Sr2TbAlSe5 in #36, hydrogen interstitial defect, in the growth limit that most favours this defect | r2SCAN+rVV10 with HSE06 band edges | formation energy E_f of the defect with charge +1 for a Fermi level at the top of the valence band: 0.38 eV | formation energy E_f of the defect with charge 0 for a Fermi level at the top of the valence band: 2.72 eV | formation energy E_f of the defect with charge -1 for a Fermi level at the top of the valence band: 3.69 eV
Na8GeAs4 in #227, interstitial sodium, in the growth limit that most favours this defect | r2SCAN with HSE06 band edges (remark: further charges may be stable) | formation energy E_f of the defect with charge +1 for a Fermi level at the top of the valence band: -0.21 eV
Bi2Se3 in #12, nickel dopant on a bismuth site, Wyckoff 4i, x = 0.02, y = 0, z = 0.29, growth conditions giving the defect its lowest formation energy | r2SCAN+rVV10 with HSE06 band edges | formation energy E_f of the defect with charge +1 for a Fermi level at the top of the valence band: 1.06 eV | formation energy E_f of the defect with charge 0 for a Fermi level at the top of the valence band: 1.15 eV | formation energy E_f of the defect with charge -1 for a Fermi level at the top of the valence band: 1.56 eV | formation energy E_f of the defect with charge -2 for a Fermi level at the top of the valence band: 2.63 eV | formation energy E_f of the defect with charge -3 for a Fermi level at the top of the valence band: 3.76 eV
LuBi3O6 in #148, fluorine dopant on an oxygen site, Wyckoff site 18f, x = 0.02, y = 0.17, z = 0.87, optimal growth conditions for forming this defect | r2SCAN with HSE06 band edges | formation energy E_f of the defect with charge +1 for a Fermi level at the top of the valence band: -1.92 eV | formation energy E_f of the defect with charge -1 for a Fermi level at the top of the valence band: 3.71 eV
InGa3O6 in #8, fluorine dopant on an oxygen site, lattice site 2a (0.99 0 0.68), growth environment most favourable for its incorporation | r2SCAN with HSE06 band edges (remark: The perfect crystal gains by a distortion that a defect or a carrier set off in another calculation, so it is probably unstable at 0 K, and these numbers are for the undistorted form) | formation energy E_f of the defect with charge +1 for a Fermi level at the top of the valence band: -3.20 eV | formation energy E_f of the defect with charge 0 for a Fermi level at the top of the valence band: 0.12 eV
Sb2TeSe2 in #166, selenium vacancy, in the growth limit that most favours this defect | r2SCAN+rVV10 with HSE06 band edges (remark: further charges may be stable) | formation energy E_f of the defect with charge +2 for a Fermi level at the top of the valence band: 0.12 eV | formation energy E_f of the defect with charge 0 for a Fermi level at the top of the valence band: 0.97 eV
Li6Nb2O7 in #2, oxygen vacancy, Wyckoff 2i, x = 0.0, y = 0.48, z = 0.23, growth conditions giving the defect its lowest formation energy | r2SCAN with HSE06 band edges (remark: further charges may be stable; By its imaginary polar vibration the perfect crystal would distort at 0 K, and these numbers are for the undistorted form) | formation energy E_f of the defect with charge +2 for a Fermi level at the top of the valence band: 0.13 eV | formation energy E_f of the defect with charge 0 for a Fermi level at the top of the valence band: 1.40 eV | formation energy E_f of the defect with charge -1 for a Fermi level at the top of the valence band: 2.42 eV | formation energy E_f of the defect with charge -2 for a Fermi level at the top of the valence band: 4.43 eV
beta-GaS, phosphorus dopant on a sulfur site, in the growth limit that most favours this defect | r2SCAN+rVV10 with HSE06 band edges | formation energy E_f of the defect with charge +1 for a Fermi level at the top of the valence band: 2.18 eV | formation energy E_f of the defect with charge 0 for a Fermi level at the top of the valence band: 1.50 eV | formation energy E_f of the defect with charge -1 for a Fermi level at the top of the valence band: 2.03 eV
Bi10O12(SeO4)3 in #5, magnesium dopant on a bismuth site, 4c site at fractional coordinates (0.24, 0.5, 0.82), chemical potentials from the compound's predicted decomposition products | r2SCAN with HSE06 band edges (remark: further charges may be stable) | formation energy E_f of the defect with charge +2 for a Fermi level at the top of the valence band: -1.01 eV | formation energy E_f of the defect with charge +1 for a Fermi level at the top of the valence band: 0.12 eV | formation energy E_f of the defect with charge -1 for a Fermi level at the top of the valence band: 2.46 eV
MgCdTeSe in R3m, N on Se's site, in the growth that favours it most | r2SCAN+rVV10 with HSE06 band edges | formation energy E_f of the defect with charge 0 for a Fermi level at the top of the valence band: 2.38 eV | formation energy E_f of the defect with charge -1 for a Fermi level at the top of the valence band: 2.49 eV
AuCl in #141, hydrogen interstitial defect, in the growth limit that most favours this defect | r2SCAN+rVV10 with HSE06 band edges | formation energy E_f of the defect with charge +1 for a Fermi level at the top of the valence band: 0.99 eV | formation energy E_f of the defect with charge 0 for a Fermi level at the top of the valence band: 1.83 eV | formation energy E_f of the defect with charge -1 for a Fermi level at the top of the valence band: 2.78 eV
Au3ScO6 in #2, scandium vacancy, in equilibrium with the host's decomposition products | r2SCAN with HSE06 band edges | formation energy E_f of the defect with charge -3 for a Fermi level at the top of the valence band: 7.92 eV
alpha-V2O5, fluorine dopant on an oxygen site, site 4e, (x, y, z) = (0.25, 0.1, 0.49), μ limit with the lowest defect E_form | r2SCAN+rVV10 with HSE06 band edges | formation energy E_f of the defect with charge +1 for a Fermi level at the top of the valence band: -2.02 eV | formation energy E_f of the defect with charge 0 for a Fermi level at the top of the valence band: 0.41 eV
NaBS2 in R-3c, Be on B's site, in the growth that favours it most | r2SCAN with HSE06 band edges | formation energy E_f of the defect with charge +1 for a Fermi level at the top of the valence band: 0.63 eV | formation energy E_f of the defect with charge 0 for a Fermi level at the top of the valence band: 1.16 eV | formation energy E_f of the defect with charge -1 for a Fermi level at the top of the valence band: 2.06 eV
ZnC6H2O4N2·2H2O in #2, oxygen vacancy, 2i site at (0.44, 0.29, 0.13), in equilibrium with the host's decomposition products | r2SCAN+rVV10 with HSE06 band edges (remark: further charges may be stable) | formation energy E_f of the defect with charge +2 for a Fermi level at the top of the valence band: -2.76 eV | formation energy E_f of the defect with charge 0 for a Fermi level at the top of the valence band: 1.45 eV
AuSbO3 in C2/m, Mg on Sb's site, in equilibrium with the phases into which the crystal would decompose | r2SCAN with HSE06 band edges (remark: further charges may be stable; The perfect crystal gains by a distortion that a defect or a carrier set off in another calculation, so it is probably unstable at 0 K, and these numbers are for the undistorted form) | formation energy E_f of the defect with charge 0 for a Fermi level at the top of the valence band: 4.49 eV
Cu2MgSiSeS3 in #8, sulfur vacancy, lattice site 2a (0.89 0 0.73), growth environment most favourable for its incorporation | r2SCAN with HSE06 band edges (remark: further charges may be stable) | formation energy E_f of the defect with charge +2 for a Fermi level at the top of the valence band: 1.22 eV | formation energy E_f of the defect with charge +1 for a Fermi level at the top of the valence band: 2.26 eV | formation energy E_f of the defect with charge 0 for a Fermi level at the top of the valence band: 2.38 eV | formation energy E_f of the defect with charge -1 for a Fermi level at the top of the valence band: 4.64 eV | formation energy E_f of the defect with charge -2 for a Fermi level at the top of the valence band: 6.85 eV
RbYO2 in #166, chromium dopant on an yttrium site, in the growth limit that most favours this defect | r2SCAN with HSE06 band edges | formation energy E_f of the defect with charge +3 for a Fermi level at the top of the valence band: -3.05 eV | formation energy E_f of the defect with charge +2 for a Fermi level at the top of the valence band: -2.13 eV | formation energy E_f of the defect with charge +1 for a Fermi level at the top of the valence band: -0.74 eV | formation energy E_f of the defect with charge 0 for a Fermi level at the top of the valence band: 1.16 eV | formation energy E_f of the defect with charge -1 for a Fermi level at the top of the valence band: 5.45 eV
Mg3ZnO4 in #221, holmium dopant on a zinc site, in the growth limit that most favours this defect | r2SCAN with HSE06 band edges (remark: further charges may be stable) | formation energy E_f of the defect with charge +1 for a Fermi level at the top of the valence band: -0.88 eV | formation energy E_f of the defect with charge 0 for a Fermi level at the top of the valence band: 3.30 eV
Cu2CdGeTe2S2 in #5, fluorine dopant on a sulfur site, in the growth limit that most favours this defect | r2SCAN with HSE06 band edges | formation energy E_f of the defect with charge +1 for a Fermi level at the top of the valence band: 0.69 eV | formation energy E_f of the defect with charge -1 for a Fermi level at the top of the valence band: 1.95 eV
Zn2TeSe in #8, tellurium antisite on the zinc site, lattice site 2a (0.24 0 0.75), growth environment most favourable for its incorporation | r2SCAN+rVV10 with HSE06 band edges | formation energy E_f of the defect with charge +2 for a Fermi level at the top of the valence band: 1.35 eV | formation energy E_f of the defect with charge +1 for a Fermi level at the top of the valence band: 1.49 eV | formation energy E_f of the defect with charge 0 for a Fermi level at the top of the valence band: 2.21 eV | formation energy E_f of the defect with charge -1 for a Fermi level at the top of the valence band: 3.63 eV | formation energy E_f of the defect with charge -2 for a Fermi level at the top of the valence band: 5.31 eV
Zn3GaAlSe6 in #146, selenium vacancy, lattice site 3a (0 0 0.29), growth environment most favourable for its incorporation | r2SCAN with HSE06 band edges (remark: further charges may be stable) | formation energy E_f of the defect with charge +2 for a Fermi level at the top of the valence band: -0.01 eV | formation energy E_f of the defect with charge +1 for a Fermi level at the top of the valence band: 1.65 eV | formation energy E_f of the defect with charge 0 for a Fermi level at the top of the valence band: 2.48 eV | formation energy E_f of the defect with charge -1 for a Fermi level at the top of the valence band: 4.80 eV | formation energy E_f of the defect with charge -2 for a Fermi level at the top of the valence band: 6.76 eV | formation energy E_f of the defect with charge -3 for a Fermi level at the top of the valence band: 10.03 eV
marcasite-type RuTe2 in #58, oxygen dopant on a tellurium site, in the growth limit that most favours this defect | r2SCAN with HSE06 band edges (remark: further charges may be stable) | formation energy E_f of the defect with charge +2 for a Fermi level at the top of the valence band: 3.56 eV | formation energy E_f of the defect with charge 0 for a Fermi level at the top of the valence band: 2.82 eV | formation energy E_f of the defect with charge -1 for a Fermi level at the top of the valence band: 3.81 eV | formation energy E_f of the defect with charge -2 for a Fermi level at the top of the valence band: 4.76 eV | formation energy E_f of the defect with charge -3 for a Fermi level at the top of the valence band: 6.19 eV
GaTeCl in #58, gallium vacancy, in the growth limit that most favours this defect | r2SCAN+rVV10 with HSE06 band edges (remark: further charges may be stable) | formation energy E_f of the defect with charge +2 for a Fermi level at the top of the valence band: 1.78 eV | formation energy E_f of the defect with charge +1 for a Fermi level at the top of the valence band: 1.58 eV | formation energy E_f of the defect with charge 0 for a Fermi level at the top of the valence band: 2.12 eV | formation energy E_f of the defect with charge -1 for a Fermi level at the top of the valence band: 3.39 eV | formation energy E_f of the defect with charge -2 for a Fermi level at the top of the valence band: 5.47 eV | formation energy E_f of the defect with charge -3 for a Fermi level at the top of the valence band: 7.63 eV
PdSeO3 in #11, interstitial oxygen, in equilibrium with the host's decomposition products | r2SCAN+rVV10 with HSE06 band edges (remark: further charges may be stable) | formation energy E_f of the defect with charge 0 for a Fermi level at the top of the valence band: 2.66 eV | formation energy E_f of the defect with charge -1 for a Fermi level at the top of the valence band: 3.68 eV | formation energy E_f of the defect with charge -2 for a Fermi level at the top of the valence band: 5.42 eV
SiC in P63mc, C vacancy, site 2a at 0 0 0.17, in the growth that favours it most | r2SCAN with HSE06 band edges (remark: further charges may be stable) | formation energy E_f of the defect with charge +2 for a Fermi level at the top of the valence band: 0.77 eV | formation energy E_f of the defect with charge +1 for a Fermi level at the top of the valence band: 2.31 eV | formation energy E_f of the defect with charge 0 for a Fermi level at the top of the valence band: 4.11 eV | formation energy E_f of the defect with charge -1 for a Fermi level at the top of the valence band: 6.93 eV
C3H12NNaO8P2 in #2, sulfur dopant on an oxygen site, 2i site at (0.36, 0.3, 0.97), in equilibrium with the host's decomposition products | r2SCAN+rVV10 with HSE06 band edges (remark: further charges may be stable) | formation energy E_f of the defect with charge +1 for a Fermi level at the top of the valence band: -0.90 eV
SrGeO3 in #2, carbon dopant on an oxygen site, Wyckoff 2i, x = 0.31, y = 0.63, z = 0.67, growth conditions giving the defect its lowest formation energy | r2SCAN with HSE06 band edges (remark: further charges may be stable) | formation energy E_f of the defect with charge +4 for a Fermi level at the top of the valence band: -4.70 eV | formation energy E_f of the defect with charge +3 for a Fermi level at the top of the valence band: -2.67 eV | formation energy E_f of the defect with charge +2 for a Fermi level at the top of the valence band: -1.46 eV | formation energy E_f of the defect with charge +1 for a Fermi level at the top of the valence band: 1.41 eV | formation energy E_f of the defect with charge 0 for a Fermi level at the top of the valence band: 4.33 eV | formation energy E_f of the defect with charge -1 for a Fermi level at the top of the valence band: 7.22 eV
epsilon-Ag2V4O11, interstitial vanadium, in equilibrium with the host's decomposition products | r2SCAN with HSE06 band edges (remark: further charges may be stable) | formation energy E_f of the defect with charge +4 for a Fermi level at the top of the valence band: -4.00 eV
CsCuS4 in #19, cesium vacancy, in the growth limit that most favours this defect | r2SCAN+rVV10 with HSE06 band edges (remark: further charges may be stable) | formation energy E_f of the defect with charge 0 for a Fermi level at the top of the valence band: 1.68 eV | formation energy E_f of the defect with charge -1 for a Fermi level at the top of the valence band: 1.93 eV
Sr2AlNbO6 in Fm-3m, Sr vacancy, in the growth that favours it most | r2SCAN with HSE06 band edges (remark: further charges may be stable) | formation energy E_f of the defect with charge +2 for a Fermi level at the top of the valence band: 3.62 eV | formation energy E_f of the defect with charge 0 for a Fermi level at the top of the valence band: 4.29 eV | formation energy E_f of the defect with charge -1 for a Fermi level at the top of the valence band: 4.37 eV | formation energy E_f of the defect with charge -2 for a Fermi level at the top of the valence band: 4.86 eV
chalcopyrite Ga2AsP, interstitial arsenic, in the growth limit that most favours this defect | r2SCAN with HSE06 band edges | formation energy E_f of the defect with charge +1 for a Fermi level at the top of the valence band: 3.02 eV | formation energy E_f of the defect with charge 0 for a Fermi level at the top of the valence band: 3.98 eV | formation energy E_f of the defect with charge -1 for a Fermi level at the top of the valence band: 4.96 eV | formation energy E_f of the defect with charge -2 for a Fermi level at the top of the valence band: 7.95 eV